Computed values

At the PBE level, cesium tellurium iodide [Fm-3m] shows a ΔHf of -0.8 eV atom⁻¹.
According to r²SCAN+rVV10, SeTe5Y6 [C2/m] has a ΔHf of -1.6 eV atom⁻¹.
At the BEEF-vdW level, LiSeS7 [Cm] shows a ΔHf of -0.2 eV atom⁻¹.
At the r2SCAN level, As3Ba3Rh [Cmce] shows a ΔHf of -1.1 eV atom⁻¹.
At the r2SCAN level, Ba2Cu3NdO6 [P4/mmm] shows a ΔHf of -2.1 eV atom⁻¹.
According to r2SCAN, Fe4Ni3 [P-1] has a ΔHf of -0.1 eV atom⁻¹.
According to r2SCAN, BaK4P6Zn6 [P312] has a ΔHf of -0.6 eV atom⁻¹.
At the r2SCAN level, IrMoSi [Pnma] shows a ΔHf of -0.6 eV atom⁻¹.
At the r2SCAN level, PbS5Sn4 [R-3m] shows a ΔHf of -0.5 eV atom⁻¹.
According to r²SCAN+rVV10, ordered Hf0.5Ti1.5N [Amm2] has a ΔHf of -1.5 eV atom⁻¹.
At the r2SCAN level, In4PdRh2 [I4/mmm] shows a ΔHf of -0.5 eV atom⁻¹.
At the r²SCAN+U+rVV10 level, HgInVI6 [P312] shows a ΔHf of -0.5 eV atom⁻¹.
According to SCAN, IrSrTi [P4/nmm] has a ΔHf of -0.6 eV atom⁻¹.
At the rSCAN level, Si3Y4Zn [P4/mmm] (remark: doubtful: it includes the strain energy of another functional's geometry) shows a ΔHf of -0.5 eV atom⁻¹.
At the r²SCAN+U level, K2ScU3O11 [C2/c] shows a ΔHf of -3.2 eV atom⁻¹.
At the r²SCAN+rVV10 level, Fr2LiNbSe4 [Fddd] shows a ΔHf of -1.3 eV atom⁻¹.